Calculated properties

r²SCAN predicts that tetragonal La2Ni4As3P (P-4m2) has an intraband plasma frequency of 3.65 eV, a vF,rms of 4.72 ×10⁵ m/s, a resistivity–mean free path product (ρλ) of 18.6 ×10⁻¹⁶ Ω m², a minimum plasma energy ħω_p of 2.67 eV, a largest principal plasma frequency of 4.05 eV and a product of resistivity and electron mean free path along the most favourable axis of 14.7 ×10⁻¹⁶ Ω m². r²SCAN gives tetragonal HfTi2As2 (P4/mbm) an intraband plasma frequency of 2.50 eV, a vF,rms of 3.06 ×10⁵ m/s, a resistivity–mean free path product (ρλ) of 27.4 ×10⁻¹⁶ Ω m², a minimum plasma energy ħω_p of 2.38 eV, a largest principal plasma frequency of 2.55 eV and a product of resistivity and electron mean free path along the most favourable axis of 26.5 ×10⁻¹⁶ Ω m².